| Formula | Symmetry | Functional | Result |
|---|---|---|---|
| NbCuZn | I4mm | r2SCAN meta-GGA | unscreened intraband plasma energy 5.82 eV; lowest bare plasma energy over all polarisations 4.52 eV; energy of the lowest plasmon mode 16.21 eV; solar absorptance α_s (opaque) 39 %; luminous transmittance of a 10 nm thick film 31 %; bandwidth of hyperbolic dispersion 0.00 eV |
| Ti5Ru4Ga | #123 | r2SCAN meta-GGA | unscreened intraband plasma energy 2.88 eV; lowest bare plasma energy over all polarisations 2.05 eV; energy of the lowest plasmon mode 12.90 eV; solar absorptance α_s (opaque) 43 %; luminous transmittance of a 10 nm thick film 12 %; bandwidth of hyperbolic dispersion 0.00 eV |
| CaRuSb2 | #129 | r2SCAN meta-GGA | unscreened intraband plasma energy 4.86 eV; lowest bare plasma energy over all polarisations 1.66 eV; energy of the lowest plasmon mode 15.84 eV; plasmonic quality factor −ε_1/ε_2 at 633 nm 0.41; solar absorptance α_s (opaque) 40 %; luminous transmittance of a 10 nm thick film 32 % |
| SrCaAu | #62 | r2SCAN meta-GGA | unscreened intraband plasma energy 2.91 eV; lowest bare plasma energy over all polarisations 2.62 eV; energy of the lowest plasmon mode 3.48 eV; transparency bandwidth above the plasmon resonance 0.00 eV; plasmonic quality factor −ε_1/ε_2 at 633 nm 0.98; solar absorptance α_s (opaque) 35 % |
| AgZn2Al3 | #36 | r2SCAN meta-GGA | unscreened intraband plasma energy 5.66 eV; lowest bare plasma energy over all polarisations 4.34 eV; energy of the lowest plasmon mode 12.73 eV; plasmonic quality factor −ε_1/ε_2 at 633 nm 0.32; solar absorptance α_s (opaque) 27 %; luminous transmittance of a 10 nm thick film 8 % |
| TaW2 | #139 | r2SCAN meta-GGA | unscreened intraband plasma energy 6.60 eV; lowest bare plasma energy over all polarisations 6.13 eV; plasmonic quality factor −ε_1/ε_2 at 633 nm 0.06; solar absorptance α_s (opaque) 38 %; luminous transmittance of a 10 nm thick film 21 %; bandwidth of hyperbolic dispersion 0.00 eV |
| Y2Ni3Rh | R-3m | r2SCAN meta-GGA | unscreened intraband plasma energy 3.73 eV; energy of the lowest plasmon mode 10.58 eV; plasmonic quality factor −ε_1/ε_2 at 633 nm 0.06; solar absorptance α_s (opaque) 38 %; luminous transmittance of a 10 nm thick film 19 %; bandwidth of hyperbolic dispersion 0.00 eV |
| Pd4Pt4Au | #139 | r2SCAN meta-GGA | unscreened intraband plasma energy 6.20 eV; lowest bare plasma energy over all polarisations 6.07 eV; plasmonic quality factor −ε_1/ε_2 at 633 nm 0.90; solar absorptance α_s (opaque) 24 %; luminous transmittance of a 10 nm thick film 21 %; bandwidth of hyperbolic dispersion 0.00 eV |
| NiSc6S4 | Cmcm | r2SCAN meta-GGA | unscreened intraband plasma energy 2.33 eV; lowest bare plasma energy over all polarisations 2.05 eV; energy of the lowest plasmon mode 12.34 eV; plasmonic quality factor −ε_1/ε_2 at 633 nm 0.37; solar absorptance α_s (opaque) 46 %; luminous transmittance of a 10 nm thick film 46 % |
| Y2MgIr4Ga3 | #115 | r2SCAN meta-GGA | unscreened intraband plasma energy 3.90 eV; lowest bare plasma energy over all polarisations 3.47 eV; energy of the lowest plasmon mode 15.08 eV; solar absorptance α_s (opaque) 43 %; luminous transmittance of a 10 nm thick film 21 %; bandwidth of hyperbolic dispersion 0.00 eV |
| Ca3Ge2N2 | P21/m | r2SCAN meta-GGA | unscreened intraband plasma energy 2.60 eV; lowest bare plasma energy over all polarisations 0.50 eV; energy of the lowest plasmon mode 1.44 eV; threshold photon energy ħω_ib for interband absorption 0.68 eV; transparency bandwidth above the plasmon resonance 0.00 eV; solar absorptance α_s (opaque) 68 % |
| Pd5TlSe | #123 | r2SCAN meta-GGA | unscreened intraband plasma energy 3.42 eV; lowest bare plasma energy over all polarisations 3.33 eV; plasmonic quality factor −ε_1/ε_2 at 633 nm 0.28; solar absorptance α_s (opaque) 40 %; luminous transmittance of a 10 nm thick film 23 %; bandwidth of hyperbolic dispersion 0.00 eV |
| platinum dibismuthide | #157 | r2SCAN+rVV10 | unscreened intraband plasma energy 3.40 eV; lowest bare plasma energy over all polarisations 3.05 eV; energy of the lowest plasmon mode 13.85 eV; plasmonic quality factor −ε_1/ε_2 at 633 nm 0.09; solar absorptance α_s (opaque) 36 %; luminous transmittance of a 10 nm thick film 14 % |
| ScNiPdSn | #216 | r2SCAN meta-GGA | unscreened intraband plasma energy 4.20 eV; energy of the lowest plasmon mode 13.54 eV; plasmonic quality factor −ε_1/ε_2 at 633 nm 0.18; solar absorptance α_s (opaque) 47 %; luminous transmittance of a 10 nm thick film 36 %; average imaginary part of the interband relative permittivity (800–2500 nm) 26 |
| ZrTiPd14 | P4/mmm | r2SCAN meta-GGA | unscreened intraband plasma energy 4.07 eV; lowest bare plasma energy over all polarisations 3.56 eV; energy of the lowest plasmon mode 8.42 eV; plasmonic quality factor −ε_1/ε_2 at 633 nm 0.14; solar absorptance α_s (opaque) 36 %; luminous transmittance of a 10 nm thick film 16 % |
| La2NiAu3Al4 | #115 | r2SCAN meta-GGA | unscreened intraband plasma energy 4.25 eV; lowest bare plasma energy over all polarisations 2.85 eV; energy of the lowest plasmon mode 12.80 eV; plasmonic quality factor −ε_1/ε_2 at 633 nm 0.19; solar absorptance α_s (opaque) 40 %; luminous transmittance of a 10 nm thick film 31 % |
| SrAgSi | #187 | r2SCAN meta-GGA | unscreened intraband plasma energy 4.71 eV; lowest bare plasma energy over all polarisations 3.26 eV; energy of the lowest plasmon mode 3.18 eV; transparency bandwidth above the plasmon resonance 0.00 eV; plasmonic quality factor −ε_1/ε_2 at 633 nm 0.30; solar absorptance α_s (opaque) 45 % |
| lanthanum monotelluride | #194 | r2SCAN+rVV10 | unscreened intraband plasma energy 3.09 eV; lowest bare plasma energy over all polarisations 2.59 eV; energy of the lowest plasmon mode 14.19 eV; solar absorptance α_s (opaque) 61 %; luminous transmittance of a 10 nm thick film 74 %; bandwidth of hyperbolic dispersion 0.00 eV |
| HfNi2Pt | Cmcm | r2SCAN meta-GGA | unscreened intraband plasma energy 2.43 eV; lowest bare plasma energy over all polarisations 2.05 eV; energy of the lowest plasmon mode 14.65 eV; solar absorptance α_s (opaque) 41 %; luminous transmittance of a 10 nm thick film 15 %; bandwidth of hyperbolic dispersion 0.00 eV |
| MgRuGa | Amm2 | r2SCAN meta-GGA | unscreened intraband plasma energy 4.28 eV; lowest bare plasma energy over all polarisations 4.08 eV; energy of the lowest plasmon mode 17.52 eV; solar absorptance α_s (opaque) 49 %; luminous transmittance of a 10 nm thick film 31 %; bandwidth of hyperbolic dispersion 0.00 eV |
| Sc5Ni4Ge6 | #71 | r2SCAN meta-GGA | unscreened intraband plasma energy 2.01 eV; lowest bare plasma energy over all polarisations 1.44 eV; energy of the lowest plasmon mode 16.85 eV; solar absorptance α_s (opaque) 49 %; luminous transmittance of a 10 nm thick film 24 %; bandwidth of hyperbolic dispersion 0.00 eV |
| ErPdSn | #62 | r2SCAN meta-GGA | unscreened intraband plasma energy 3.94 eV; lowest bare plasma energy over all polarisations 3.61 eV; energy of the lowest plasmon mode 13.94 eV; solar absorptance α_s (opaque) 49 %; luminous transmittance of a 10 nm thick film 36 %; bandwidth of hyperbolic dispersion 0.00 eV |
| Ca3Mg2Zn9 | #71 | r2SCAN meta-GGA | unscreened intraband plasma energy 4.43 eV; lowest bare plasma energy over all polarisations 4.14 eV; energy of the lowest plasmon mode 11.48 eV; plasmonic quality factor −ε_1/ε_2 at 633 nm 0.72; solar absorptance α_s (opaque) 29 %; luminous transmittance of a 10 nm thick film 22 % |
| ZrRh4Zn3 | #123 | r2SCAN meta-GGA | unscreened intraband plasma energy 4.48 eV; lowest bare plasma energy over all polarisations 4.35 eV; energy of the lowest plasmon mode 13.68 eV; solar absorptance α_s (opaque) 45 %; luminous transmittance of a 10 nm thick film 21 %; bandwidth of hyperbolic dispersion 0.00 eV |